With HSE06+SOC, we obtain for conduction electrons in La2NSeF [C2/m] a Seebeck coefficient at 900 K (doping 1e+18 per cm³) of -711 μV/K, a Seebeck coefficient at 900 K (doping 1e+19 per cm³) of -513 μV/K, a Seebeck coefficient at 900 K (doping 1e+20 per cm³) of -318 μV/K and a Seebeck coefficient at 900 K (doping 1e+21 per cm³) of -143 μV/K.

Calculations on hole-type charge carriers in MgZr(SO4)3 [R3c] with r2SCAN+SOC (remark: The holes are so heavy that they may hop rather than move in bands, which the calculation assumes) yield a Seebeck coefficient at 900 K (doping 1e+18 per cm³) of 836 μV/K, a Seebeck coefficient at 900 K (doping 1e+19 per cm³) of 637 μV/K, a Seebeck coefficient at 900 K (doping 1e+20 per cm³) of 439 μV/K and a Seebeck coefficient at 900 K (doping 1e+21 per cm³) of 242 μV/K.

With r2SCAN+SOC, we obtain for hole-type charge carriers in NaBaBO3 [C2/m] (remark: The holes are so heavy that they may hop rather than move in bands, which the calculation assumes) a Seebeck coefficient at 900 K (doping 1e+18 per cm³) of 840 μV/K, a Seebeck coefficient at 900 K (doping 1e+19 per cm³) of 642 μV/K, a Seebeck coefficient at 900 K (doping 1e+20 per cm³) of 444 μV/K and a Seebeck coefficient at 900 K (doping 1e+21 per cm³) of 246 μV/K.

Calculations on hole-type charge carriers in KCd(CO3)F [P-6c2] with r2SCAN+SOC (remark: The holes are so heavy that they may hop rather than move in bands, which the calculation assumes) yield a Seebeck coefficient at 900 K (doping 1e+18 per cm³) of 869 μV/K, a Seebeck coefficient at 900 K (doping 1e+19 per cm³) of 670 μV/K, a Seebeck coefficient at 900 K (doping 1e+20 per cm³) of 472 μV/K and a Seebeck coefficient at 900 K (doping 1e+21 per cm³) of 271 μV/K.

With HSE06+SOC, we obtain for conduction electrons in AgCuCdSiS4 [I-4] a Seebeck coefficient at 900 K (doping 1e+18 per cm³) of -451 μV/K, a Seebeck coefficient at 900 K (doping 1e+19 per cm³) of -258 μV/K and a Seebeck coefficient at 900 K (doping 1e+20 per cm³) of -100 μV/K.

Calculations on conduction electrons in CdCN3H6I3 [Cc] with HSE06+SOC yield a Seebeck coefficient at 900 K (doping 1e+18 per cm³) of -542 μV/K, a Seebeck coefficient at 900 K (doping 1e+19 per cm³) of -347 μV/K, a Seebeck coefficient at 900 K (doping 1e+20 per cm³) of -174 μV/K and a Seebeck coefficient at 900 K (doping 1e+21 per cm³) of -77 μV/K.

Calculations on holes in orthorhombic AgTaO3 [Cmcm] with r2SCAN+SOC yield a Seebeck coefficient at 900 K (doping 1e+18 per cm³) of 880 μV/K, a Seebeck coefficient at 900 K (doping 1e+19 per cm³) of 681 μV/K, a Seebeck coefficient at 900 K (doping 1e+20 per cm³) of 483 μV/K and a Seebeck coefficient at 900 K (doping 1e+21 per cm³) of 288 μV/K.

Calculations on hole-type charge carriers in monoclinic YNbO4 with HSE06+SOC yield a Seebeck coefficient at 900 K (doping 1e+18 per cm³) of 799 μV/K, a Seebeck coefficient at 900 K (doping 1e+19 per cm³) of 601 μV/K, a Seebeck coefficient at 900 K (doping 1e+20 per cm³) of 404 μV/K and a Seebeck coefficient at 900 K (doping 1e+21 per cm³) of 218 μV/K.

With r2SCAN+SOC, we obtain for conduction electrons in MgS2O6F2 [P-3] a Seebeck coefficient at 900 K (doping 1e+18 per cm³) of -572 μV/K, a Seebeck coefficient at 900 K (doping 1e+19 per cm³) of -374 μV/K and a Seebeck coefficient at 900 K (doping 1e+20 per cm³) of -187 μV/K.

Calculations on hole-type charge carriers in LaBi [Fm-3m] with HSE06+SOC yield a Seebeck coefficient at 900 K (doping 1e+18 per cm³) of -21 μV/K, a Seebeck coefficient at 900 K (doping 1e+19 per cm³) of -21 μV/K, a Seebeck coefficient at 900 K (doping 1e+20 per cm³) of -17 μV/K and a Seebeck coefficient at 900 K (doping 1e+21 per cm³) of 39 μV/K.

Calculations on conduction electrons in Y2Hf2O5S2 [I4/mmm] with r2SCAN+SOC yield a Seebeck coefficient at 900 K (doping 1e+18 per cm³) of -604 μV/K, a Seebeck coefficient at 900 K (doping 1e+19 per cm³) of -406 μV/K, a Seebeck coefficient at 900 K (doping 1e+20 per cm³) of -217 μV/K and a Seebeck coefficient at 900 K (doping 1e+21 per cm³) of -85 μV/K.

Calculations on conduction electrons in α-Ag3VO4 with r2SCAN+SOC (remark: The undoped crystal's own electrons and holes change the coefficient by 10 μV/K or more up to 10¹⁸ per cm³ at 900 K, and the second set's often at heavier doping and lower temperature too. Those values hang on the gap, and on giving electrons and holes the same relaxation time. r2SCAN usually makes a gap too narrow. HSE06 gives these bands a gap of 2.03 eV) yield a Seebeck coefficient at 900 K (doping 1e+18 per cm³) of -605 μV/K, a Seebeck coefficient at 900 K (doping 1e+19 per cm³) of -517 μV/K, a Seebeck coefficient at 900 K (doping 1e+20 per cm³) of -320 μV/K and a Seebeck coefficient at 900 K (doping 1e+21 per cm³) of -128 μV/K.

With HSE06+SOC, we obtain for conduction electrons in AgSbS [Pnma] a Seebeck coefficient at 900 K (doping 1e+18 per cm³) of -288 μV/K, a Seebeck coefficient at 900 K (doping 1e+19 per cm³) of -419 μV/K, a Seebeck coefficient at 900 K (doping 1e+20 per cm³) of -237 μV/K and a Seebeck coefficient at 900 K (doping 1e+21 per cm³) of -67 μV/K.

Calculations on conduction electrons in MgC2S2O6F6 [R-3] with HSE06+SOC yield a Seebeck coefficient at 900 K (doping 1e+18 per cm³) of -638 μV/K, a Seebeck coefficient at 900 K (doping 1e+19 per cm³) of -440 μV/K, a Seebeck coefficient at 900 K (doping 1e+20 per cm³) of -246 μV/K and a Seebeck coefficient at 900 K (doping 1e+21 per cm³) of -86 μV/K.

Calculations on hole-type charge carriers in ZrOS [P2_13] with r2SCAN+SOC yield a Seebeck coefficient at 900 K (doping 1e+18 per cm³) of 736 μV/K, a Seebeck coefficient at 900 K (doping 1e+19 per cm³) of 538 μV/K, a Seebeck coefficient at 900 K (doping 1e+20 per cm³) of 342 μV/K and a Seebeck coefficient at 900 K (doping 1e+21 per cm³) of 164 μV/K.

Calculations on holes in AgInO(SeO4) [C2/c] with r2SCAN+SOC (remark: The undoped crystal's own electrons and holes change the coefficient by 10 μV/K or more up to 10¹⁹ per cm³ at 900 K, and the second set's often at heavier doping and lower temperature too. Those values, of which some even have their sign reversed, hang on the gap, and on giving electrons and holes the same relaxation time. r2SCAN usually makes a gap too narrow. HSE06 gives these bands a gap of 2.26 eV) yield a Seebeck coefficient at 900 K (doping 1e+18 per cm³) of -206 μV/K, a Seebeck coefficient at 900 K (doping 1e+19 per cm³) of 575 μV/K, a Seebeck coefficient at 900 K (doping 1e+20 per cm³) of 409 μV/K and a Seebeck coefficient at 900 K (doping 1e+21 per cm³) of 216 μV/K.